Simulation summary

Within r2SCAN, Mn2 Pb3 Se3 Te2 (#166) is found to have a conventional cell volume (hexagonal axes, Z = 3) of 825.9 Å³.
Within PET-OMat-S (machine-learned potential), Mn2N (P63/mmc) is found to have a unit-cell volume of 52.61 Å³, a number of atoms in the cell of 6 and a volume per atom of 8.769 Å³.
Within SevenNet-l3i5 (machine-learned potential), Ga1 Zn5 (#187) is found to have a unit-cell volume (Z = 1) of 96.04 Å³.
O5 Ti1 W1 (#25) was studied in WC, where its volume of the unit cell (Z = 2) equals 183.5 Å³.
Cr1 Si1 Ti1 (#129) was studied in PBE, where its conventional cell volume (Z = 2) equals 82.98 Å³ and its volume per atom equals 13.83 Å³.
Within r2SCAN, Ge6 S1 Se1 Te4 (#164) is found to have a conventional cell volume (Z = 1) of 295.7 Å³ and a volume per atom of 24.64 Å³.
Ba3 Pd2 Sn2 (#57) was studied in r2SCAN, where its cell volume (28 atoms) equals 870.0 Å³ and its volume per atom equals 31.07 Å³.
Within r2SCAN, Hg1 S1 Te1 Zn1 (#156) is found to have a volume of the unit cell of 109.0 Å³, a number of formula units Z of 1 and a volume per atom of 27.25 Å³.